* GaAlSb2 in R3m, no. 160: HSEsol heat of formation -0.24 eV per atom
* Ti4VIr5 in Pmmm, no. 47: r2SCAN Ti-3d N(E_F) per eV per Ti atom 0.83, V-3d N(E_F) per eV per V atom 0.63, Ir-5d N(E_F) per eV per Ir atom 0.22
* Ba2SrCl6 in P-62m: LDA minimum optical phonon frequency ω_min at the Γ point (imaginary modes negative) 66.33 cm^-1
* film of Pt5Se4(001) on V3S(110): r2SCAN+rVV10 work of interfacial separation 2.20 J/m2, minimum atom–atom distance between film and substrate 2.44 Å, work function of the film minus that of the substrate 1.74 eV